Computed values

Cs₂SF₄Cl₂ (space group No. 87), lattice parameters set to Cs₂SeF₄Cl₂ values by DFT (PBEsol) => theoretical band gap 2.32 eV
RuSi₄P₄ (space group No. 1), nitrogen atom occupying a phosphorus lattice site, Wyck. 1a, frac. coords. 0.77 0.64 0.56, most defect-favoring growth limit by r2SCAN with HSE06 band edges (remark: further charges may be stable) => formation energy with Fermi level in mid gap 2.12 eV
Sr₂MgIr₄Ga₃ (space group No. 115) by DFT (r2SCAN) => mean Bader basin volume (Sr) 17.4 Å³, mean Bader basin volume (Mg) 5.9 Å³, mean Bader basin volume (Ir) 27.0 Å³, mean Bader basin volume (Ga) 14.6 Å³
BaMg₃TiN₄ (space group No. 8) by DFT (r2SCAN) => bulk modulus 114 GPa
MoSi2-type Hf₂Cu by DFT (r2SCAN) => plasma energy 3.5 eV, root mean square Fermi speed 0.43 ×10⁶ m/s, coupling weighted logarithmic mean phonon energy 11 meV, coupling weighted root mean square phonon energy 13 meV, lambda times mean square phonon energy 55 meV², phonon energy below which half of lambda lies 11 meV
Tl₄AsI₇ (space group No. 12) by r2SCAN+rVV10 => volume 40.5 Å³ per atom
YZnCl₅ (space group No. 15) by r2SCAN+rVV10 => theoretical band gap 4.72 eV
FGT (Fe₃GeTe₂) (space group No. 194), neutral vacant tellurium site, supercell size: 36 atoms, reference: pure elements by rVV10 => defect formation energy 1.71 eV
MgHg₇SSe₇ (space group No. 156), lattice parameters set to MgCd₇SSe₇ values by PET-MAD-S 1.6 (machine-learned potential) => lowest optical phonon at the zone centre (negative if imaginary) 13.28 cm⁻¹
KCmSiS₄ (space group No. 4) by r2SCAN+rVV10 => mean electron mass 18.00 electron masses
Y₄ZrRuRhN (space group No. 107) by DFT (r2SCAN) (remark: the magnetic order is undecided) => largest atomic moment 0.34 μB, magnetisation 0.00 T, size of the spin polarisation at Fermi level 0.00 %, lead of parallel spins over the best other order -1 meV per magnetic atom
BaPd9Ge2 (space group I41/amd) by DFT (r2SCAN) => interband ε2 (0.5 eV) 79, interband ε2 (0.75 eV) 53, interband ε2 (1 eV) 36, interband ε2 (1.25 eV) 27, interband ε2 (1.5 eV) 31, interband ε2 (2 eV) 22
Ba(OH)₂·3H₂O (space group No. 62), mobile electrons by HSE06 with spin–orbit coupling => Seebeck coefficient at 300 K (doping 1e+18 per cm³) -393 μV/K, Seebeck coefficient at 300 K (doping 1e+19 per cm³) -203 μV/K, Seebeck coefficient at 300 K (doping 1e+20 per cm³) -63 μV/K
Zr2Pt2GaBi (space group I-42d) by DFT (r2SCAN) (remark: signs depend on the cell's orientation) => ions' part of the Pockels coefficient (r41) 0.49 pm/V, ions' part of the Pockels coefficient (r63) 0.56 pm/V
Ta₂NbMo (space group No. 216) by DFT (r2SCAN) => mean Bader basin volume (Ta) 17.5 Å³, mean Bader basin volume (Nb) 15.7 Å³, mean Bader basin volume (Mo) 18.6 Å³
LiAgTaNbO₆ (space group No. 146) by MACE-MPA-0+D3(BJ) (machine-learned potential) => shear modulus (Hill average) 59.98 GPa, Young's modulus (Hill average) 156.0 GPa, elastic constant C11 224.7 GPa, elastic constant C12 93.03 GPa, elastic constant C13 84.88 GPa, elastic constant C33 200.7 GPa